LDA predicts that SnHgLi$_2$S$_3$Te (No. 8) has a mean electron mass of 0.16 m_e.
r²SCAN gives CClN (No. 107) (pressurized to 1.5 GPa) a mean electron mass of 1.16 m_e.
r²SCAN predicts that IrTaO4 (I41md) has a mean electron mass of 2.30 m_e.
r²SCAN gives LuBa$_2$O$_3$F (No. 129) a mean electron mass of 0.67 m_e.
rVV10 predicts that C$_2$H$_5$N$_3$O$_3$ (No. 9) (pressurized to 2 GPa) has a mean electron mass of 2.25 m_e.
r²SCAN+rVV10 predicts that PmBr$_2$F (No. 160) has a mean electron mass of 0.93 m_e.
HSE06 predicts that Ru$_7$Sr$_2$O$_{18}$ (No. 2) has a mean electron mass of 4.50 m_e.
r²SCAN+rVV10 predicts that CdBiO$_2$At (No. 11) has a mean electron mass of 0.46 m_e.